MgSc$_{2}$In (No. 225) / r²SCAN+D3(BJ)-ATM / density of states within about 0.4 eV of the Fermi energy 0.728 states/eV per atom
C14H16AuS6 (P-1) / r²SCAN+rVV10 / density of states at the Fermi level with spin-orbit coupling 0.06 per eV per atom
CoAl (110) on N-terminated ε-TaN-type TaN (11$\bar{2}$1) / r²SCAN+rVV10 / interfacial work of separation 3.02 J m-2 / W$_{adh}$ (upper limit 2 × metal surface energy) 3.02 J m-2 / equilibrium wetting angle θ$_{eq}$ 82.5 degrees / separation between the metal and substrate slabs 1.36 angstrom
Hf$_{3}$NbFe$_{8}$ (No. 160) / r²SCAN + spin-orbit coupling / orbital magnetic moment of niobium with spins along the a axis -0.027 μB
LaNiCuSi$_{2}$, slab model of the (100) surface, about 8 Å thick (on the ordered crystal's own axes), with Zn for the outermost Cu / HISS+SOC / computed bandgap 0.00 eV
MgTi$_{2}$Pt$_{2}$ (No. 127), (100) surface, 7.5 Å film / r²SCAN+SOC / surface energy per unit area 2.27 J m-2
Mg$_{6}$Rh$_{2}$Pt (No. 136) / r²SCAN / volume per atom 16.9 Å³/atom
glassy Te$_{79}$Sn$_{13}$Sb$_{8}$ / r²SCAN with HSE06's shift (remark: a learned potential made the glass) / refractive index (1550 nm) 5.146
Cs$_{2}$Ce$_{2}$ZrSe$_{6}$ (No. 12) / r²SCAN+rVV10 / volume per atom 35.2 Å³/atom
AuAlCr$_{4}$S$_{8}$ (No. 216) / r²SCAN and HSE06 / max. polar LO freq. 428 cm⁻¹
Ag$_{2}$CdBr$_{5}$ (No. 63) / r²SCAN+rVV10 / d$_{NN}$(Ag–Br) 2.60 angstrom / d$_{NN}$(Cd–Br) 2.69 angstrom
Na$_{2}$CeInS$_{4}$ (No. 10) / r²SCAN / volume magnetization μ$_{0M}$ 0.062 T / electron spin polarisation at ε$_{F}$ 81 %
La$_{2}$Pt$_{4}$Zn$_{3}$Ge (No. 115) / r²SCAN / unscreened Drude plasma frequency ħω_p 4.16 eV / smallest eigenvalue of the unscreened plasma frequency tensor 2.55 eV / lowest volume plasmon energy E$_{p}$ 12.07 eV / −ε′/ε″ (633 nm) 0.19 / percentage of solar radiation absorbed by an opaque slab 41 % / visible light transmittance of a 10 nm film 29 %
YSc$_{2}$PdO (No. 123) / r²SCAN / CIELAB lightness L* 73 / CIELAB a* -5 / CIELAB b* 8 / chroma in the CIE L*a*b* colour space 9
Sc2Pd3Al (P-3m1) / GGA-PBEsol / density of states within about 0.4 eV of the Fermi energy 0.566 states/eV per atom / VRH shear modulus G 38.39 GPa / Hill-averaged Young's modulus 105.3 GPa / elastic stiffness constant C$_{11}$ 199.8 GPa / elastic stiffness constant C$_{12}$ 108.0 GPa / elastic stiffness constant C$_{13}$ 101.0 GPa
CaAu$_{3}$InAl (No. 15) / r²SCAN / magnitude of the In quadrupole coupling constant 414 MHz / highest NQR transition frequency for In 68.9 MHz / V$_{zz}$(Al) -0.29 ×10²¹ V/m² / electric field gradient asymmetry η at the aluminum nucleus 0.67 / magnitude of the Al quadrupole coupling constant 1.01 MHz / highest NQR transition frequency for Al 0.283 MHz